DFT-r2SCAN run on intermetallic NiPt6Zn in P4/mmm finished: resistivity × MFP, worst axis = 9.36 ×10⁻¹⁶ Ω m²
DFT-r2SCAN run on ZrTi2Ni3PdAs4 in Pm finished: resistivity × MFP, worst axis = 167 ×10⁻¹⁶ Ω m²
r²SCAN+U+rVV10 run on strontium silver manganese chloride (SrAgMnCl6) in P-31c finished: resistivity × MFP, worst axis = 111 ×10⁻¹⁶ Ω m², transport spin polarization Pt = 100 %
DFT-r2SCAN run on Sr2Ni2As2N in C2/m finished: resistivity × MFP, worst axis = 60.5 ×10⁻¹⁶ Ω m²
DFT-r2SCAN run on intermetallic TiNbCu in P4/nmm finished: resistivity × MFP, worst axis = 16.6 ×10⁻¹⁶ Ω m²
DFT-r2SCAN run on calcium manganese iridium germanide (Ca2MnIr4Ge3) in P-4m2 finished: resistivity × MFP, worst axis = 29.4 ×10⁻¹⁶ Ω m²
DFT-r2SCAN run on Pd4PtIn5 in P4/mmm finished: resistivity × MFP, worst axis = 11.5 ×10⁻¹⁶ Ω m²
DFT-r2SCAN run on palladium silicide (Pd3Si) in C2/m finished: resistivity × MFP, worst axis = 51.7 ×10⁻¹⁶ Ω m²